Calculated properties

r²SCAN predicts that AlB2-type ScB2 in P6/mmm has a cell volume of 30.15 Å³, a number of formula units Z of 1 and a volume per atom of 10.05 Å³.
PBEsol gives CeZnCd in P6_3/mmc a cell volume of 127.5 Å³ and a number of atoms in the cell of 6.
PBEsol predicts that Hf3Ni4Ge2Si2 in Immm has a cell volume of 309.1 Å³ and a number of atoms in the cell of 22.
mBEEF predicts that LaPd2Al in P6_3/mmc has a cell volume of 164.5 Å³, a number of formula units Z of 2 and a volume per atom of 20.57 Å³.
r²SCAN gives NiRu2Al3 in Cmmm a cell volume of 153.4 Å³ and a number of formula units Z of 2.
PBEsol gives TbB2 in P6/mmm a cell volume (3 atoms) of 35.88 Å³.
r²SCAN predicts that Zn2HfO4 in Cc has a cell volume (140 atoms) of 1688 Å³.
r²SCAN+rVV10 gives As2S9 in C222_1 a cell volume (Z = 4) of 1172 Å³ and a volume per atom of 26.63 Å³.
r²SCAN+D3(BJ)-ATM gives Ca2LaTaO6 in R-3 a cell volume (hexagonal axes) of 430.5 Å³ and a number of formula units Z of 3.
PBEsol gives Pd7Au in Fm-3m a cell volume of 475.2 Å³, a number of formula units Z of 4 and a volume per atom of 14.85 Å³.
r²SCAN+rVV10 predicts that Zn3O2Se in Cmc2_1 has a cell volume (24 atoms) of 348.0 Å³.
r²SCAN+rVV10 gives GeSiC in P-3m1 a cell volume (Z = 2) of 88.64 Å³.
r²SCAN predicts that BaCd2Bi2 in I4/mmm has a cell volume (Z = 2) of 328.3 Å³.
r²SCAN+rVV10 gives Ag2IBr in I-42d a cell volume of 512.5 Å³ and a number of formula units Z of 4.
r²SCAN gives AgCu2Al in P-6m2 a cell volume (Z = 1) of 55.53 Å³.
vdW-DF-cx predicts that ThCr2Si2-type LaPd2As2 has a cell volume (10 atoms) of 190.9 Å³.
rVV10 gives SiGe2P3 in P-1 a cell volume (12 atoms) of 264.9 Å³.
r²SCAN predicts that Ti3Ni5 in P4/mmm has a cell volume of 99.60 Å³ and a number of formula units Z of 1.
r²SCAN+U predicts that ZnNiCr4O8 in Cm has a cell volume (Z = 2) of 289.2 Å³.
EAM (force field) gives FeCoNi in I4mm a cell volume (6 atoms) of 67.22 Å³.
LDA gives TiAl3 in Fm-3m a cell volume (Z = 4) of 248.1 Å³ and a volume per atom of 15.50 Å³.
r²SCAN predicts that HgHfF6 in R-3 has a cell volume (hexagonal axes) of 390.5 Å³, a number of formula units Z of 3 and a volume per atom of 16.27 Å³.
r²SCAN gives Heusler LuCu2In in Fm-3m a cell volume of 274.4 Å³, a number of atoms in the cell of 16 and a volume per atom of 17.15 Å³.
MACE-MPA-0 (machine-learned potential) gives BaPbTi2O6 in Pmm2 (remark: doubtful: it relaxed to a cell whose proportions differ from the given one's by over 8%) a cell volume of 139.4 Å³ and a number of formula units Z of 1.